At the r2SCAN+rVV10 level, Yb2MgSe4 [Fd-3m] shows a mean Bader basin volume (Yb) of 15.2 Å³, a mean Bader basin volume (Mg) of 7.0 Å³ and a mean Bader basin volume (Se) of 37.9 Å³. According to r2SCAN+rVV10 shifted to the HSE06 gap, Na₂Mg(H₂P₂O₇)₂·4H₂O [P2₁/m, No. 11] has an onset of direct absorption at 1 per μm of 7.92 eV, a calculated onset above band gap of 0.58 eV, an onset of direct absorption at 10 per μm of 9.34 eV, a direct absorption at 589 nm of 0.00 per μm and an efficiency of an ideal solar cell 0.5 μm thick by direct absorption of 0.0 %. At the r2SCAN+rVV10 level, a Fm3̄m HfC (100)/P3̄m1 Mg₃Sb₂ (0001) junction (remark: this method failed a lab check: work of separation) shows a work of separation of 1.39 J/m². According to r2SCAN+rVV10 shifted to the HSE06 gap, C₁₂H₁₆N₂NiO₈ [P1̄, No. 2] has an onset of direct absorption at 1 per μm of 4.13 eV, a calculated onset above band gap of 0.09 eV, an onset of direct absorption at 10 per μm of 4.56 eV, a direct absorption at 589 nm of 0.00 per μm and an efficiency of an ideal solar cell 0.5 μm thick by direct absorption of 0.0 %.